Computed values

According to hybrid DFT (HSE06), RbZnIBr2 (P21/m, monoclinic) has a theoretical minimum direct band gap of 4.68 eV, a theoretical band gap including spin-orbit coupling of 4.44 eV and a theoretical direct band gap with SOC of 4.44 eV. At the DFT (r2SCAN) level, V3AuC2 (P63/mmc, hexagonal) shows an unscreened Drude plasma energy of 3.70 eV, a smallest eigenvalue of the unscreened plasma frequency tensor of 3.55 eV, a lowest plasmon frequency of 12.22 eV, a plasmonic FOM (−Re ε/Im ε) at 633 nm of 0.28, a solar absorptance αs (opaque) of 39 % and a daylight transmittance of a 10 nm film of 25 %. According to HSE06 with spin–orbit coupling, alpha-molybdenum(IV) telluride has an intrinsic Seebeck coefficient at 600 K of -332 μV K⁻¹ and an intrinsic Seebeck coefficient at 900 K of -232 μV K⁻¹. According to DFT (r2SCAN), Ni2GeSe3 (Imm2, orthorhombic) has a Curie–Weiss temperature of -24 K. At the DFT (r2SCAN) level, PaUSbN2 (I4mm, tetragonal) shows a U 5f electron count per atom (filled states) of 2.8, an EF-referenced center of mass of the occupied U 5f partial DOS of -1.17 eV, a Sb 5s electron count per atom (filled states) of 1.5, an EF-referenced center of mass of the occupied Sb 5s partial DOS of -9.11 eV, a Sb 5p electron count per atom (filled states) of 3.5 and an EF-referenced center of mass of the occupied Sb 5p partial DOS of -2.10 eV. At the HSE06 with spin–orbit coupling level, holes in C4H18Cl6Hg3N2O2S2 (P-1) (remark: The holes are so heavy that they may hop rather than move in bands, which the calculation assumes) shows a maximum PF/τ at room temperature of 7.0 ×10¹⁰ W/(m K² s), a maximum PF/τ at 600 K of 7.0 ×10¹⁰ W/(m K² s) and a maximum PF/τ at 900 K of 7.8 ×10¹⁰ W/(m K² s). At the DFT (r2SCAN) level, Zr2CrRh (P4/mmm, tetragonal) shows a minimum Zr–Rh interatomic distance of 2.83 angstrom and a minimum Zr–Cr interatomic distance of 2.84 angstrom. At the DFT (PBEsol) level, YHfFe2CGe2 (Cm, monoclinic) shows a heat of formation of -0.62 eV/atom. At the DFT (r2SCAN) level, FePd2Cu5 (Pbam, orthorhombic) shows an atomic volume of 12.5 Å³/atom. At the hybrid DFT (HSE06) level, PrGdAg2O4 (P-3m1, trigonal) (remark: 4f levels left out) shows a theoretical minimum direct band gap of 3.92 eV. At the DFT (r2SCAN) level, Ba2MgAg2 (C2/m, monoclinic) shows a stiffness coefficient c11 of 25.8 GPa, a stiffness coefficient c12 of 22.5 GPa, a stiffness coefficient c13 of 17.9 GPa, a stiffness coefficient c22 of 40.4 GPa, a stiffness coefficient c23 of 18.9 GPa and a stiffness coefficient c33 of 37.6 GPa. At the DFT (PBEsol) level, Ti on the W site (next to 4 Mo and 4 W) in NbW2Mo (F-43m, cubic) (1 in every 16 substituted) shows an energy of substitution of -0.13 eV. At the DFT (r2SCAN) level, MnB4 (Immm) shows a heat of formation of -0.23 eV/atom. According to r2SCAN+U, Ca4FeO5 (C2/m, monoclinic) (evaluated at temperature T = 300 K) has a phonon frequency at which cumulative κ_lat reaches 50% of the total of 65 cm⁻¹ and a phonon frequency at which cumulative κ_lat reaches 90% of the total of 261 cm⁻¹. At the r2SCAN+rVV10 level, Ba2Bi2Se5 (Ima2, orthorhombic) shows a theoretical minimum direct band gap of 1.01 eV and a theoretical band gap including spin-orbit coupling of 0.19 eV. At the DFT (r2SCAN) level, GdAu3O6 (P63mc, hexagonal) shows a theoretical VBM–CBM gap of 1.80 eV. At the BEEF-vdW level, YRuGa (P-6m2, hexagonal) shows a lowest optical-branch frequency at the BZ center (negative for an imaginary mode) of 110.1 cm⁻¹. At the DFT (r2SCAN) level, HfRhPt (P63/mmc, hexagonal) shows an avg. Bader charge (Hf) of 1.85 e, an avg. Bader charge (Rh) of -0.88 e and an avg. Bader charge (Pt) of -0.96 e. According to DFT (r2SCAN), Ta3ZrW2 (P4/mmm, tetragonal) (at the lattice parameters of Ta3NbW2) (remark: without LO-TO splitting) has a maximum zone-center phonon frequency (no LO-TO splitting) of 202 cm⁻¹. According to DFT (r2SCAN), a zinc divacancy in zinc monoselenide (ZnSe) (remark: v_Zn–v_Zn(0) can rearrange into a lower defect; the host may rearrange around v_Zn–v_Zn(0); v_Zn–v_Zn can rearrange into a lower defect) has a metastable (0/1-) CTL above the VBM of 0.56 eV. At the DFT (r2SCAN) level, YMgGaSn (Pmmm, orthorhombic) shows a Vzz(Y) of 1.80 ×10²¹ V/m², an Y-site field-gradient asymmetry parameter of 0.72, a Vzz(Mg) of 0.57 ×10²¹ V/m², a Mg-site field-gradient asymmetry parameter of 0.52, a Mg quadrupolar coupling constant CQ (absolute value) of 2.76 MHz and a highest nuclear quadrupole resonance frequency of magnesium of 0.790 MHz. According to DFT (r2SCAN), the (100) facet of ε-iron monosilicide (P213, cubic) (top layer FeSi, then FeSi) has an average surface formation energy of 2.16 J m⁻² and an average isotropic surface stress (positive = tensile) of 1.1 N/m. According to DFT (r2SCAN), Rb4Li2BiSb (Amm2) has an atomic volume of 40.6 Å³/atom. According to r2SCAN with spin–orbit coupling, SiAsSe3 (R-3) has an undoped conductivity σ along lattice vector a divided by scattering time τ at 900 K of 0.0023 ×10¹⁸ per Ω m s and an intrinsic σ/τ along c at 900 K of 0.0039 ×10¹⁸ per Ω m s. At the r2SCAN+rVV10 level, the (010) facet of C12H8MnN4S2 (C2/c, monoclinic) (top layer 4 H (out of MnH4S2), then 2 C, 2 C, 2 C, 2 C, 2 H, C2N2, 2 H, MnS2 (out of MnH4S2) and 2 C) shows a local moment on the manganese atoms nearest the surface of 3.99 μ_B. According to BEEF-vdW, the (10-10) facet of Co5Ni (P-62m, hexagonal) (slab thickness = 7.4 Å) (remark: doubtful: it includes the strain energy of another functional's geometry) has an E_surf of 2.59 J m⁻². At the r2SCAN shifted to the HSE06 gap level, NaBa4B10O18ClF2 (P21/c, monoclinic) shows a direct optical absorption onset E_onset at 1 μm⁻¹ of 7.01 eV, a theoretical absorption onset relative to the band gap of 0.32 eV, a direct optical absorption onset E_onset at 10 μm⁻¹ of 8.21 eV, a coefficient of direct absorption for 589 nm light of 0.00 per μm and a limiting efficiency of a 0.5-micrometre-thick solar cell based on the direct absorption spectrum of 0.0 %. According to hybrid DFT (HSE06), AgCoF3 (P-1, triclinic) has a theoretical VBM–CBM gap of 2.79 eV. At the DFT (r2SCAN) level, La2Rh3ZnGa4 (P-4m2, tetragonal) shows a mean atoms-in-molecules (AIM) basin volume for La of 21.6 Å³, a mean atoms-in-molecules (AIM) basin volume for Rh of 22.2 Å³, a mean atoms-in-molecules (AIM) basin volume for Zn of 16.1 Å³ and a mean atoms-in-molecules (AIM) basin volume for Ga of 16.1 Å³. At the DFT (r2SCAN) level, La2Ru (Pnma, orthorhombic) shows a mean interband ε″ (800–2500 nm) of 30. According to DFT (r2SCAN), YPtZn2Al (Imm2, orthorhombic) has an unscreened Drude plasma energy of 5.99 eV, a smallest eigenvalue of the unscreened plasma frequency tensor of 5.46 eV, a lowest plasmon frequency of 13.71 eV, a plasmonic FOM (−Re ε/Im ε) at 633 nm of 1.1, a solar absorptance αs (opaque) of 32 % and a daylight transmittance of a 10 nm film of 39 %. At the r2SCAN+rVV10 level, C13H20Cl2N2Ru (Cc, monoclinic) shows a distance to the convex hull of 188 meV/atom, an E_coh per atom of 4.50 eV/atom and a density ρ of 1.75 g cm⁻³.